First-principles data

Compound & Symmetry & Method & Result \\
\hline
La$_{4}$In$_{3}$Te & #221 & r²SCAN & density 5.98 g/cm³; cohesive energy 3.87 eV/atom; states at Fermi level 1.11 per eV per atom \\
strontium bromoiodide (SrIBr) & #14 & r²SCAN+rVV10 & density 4.19 g/cm³; cohesive energy 3.78 eV/atom \\
PbYO$_{2}$Cl & #107 & r²SCAN & density 6.17 g/cm³ \\
Li$_{2}$BaSi$_{3}$ & #191 & r²SCAN & density 3.52 g/cm³; cohesive energy 3.45 eV/atom; states at Fermi level 0.29 per eV per atom \\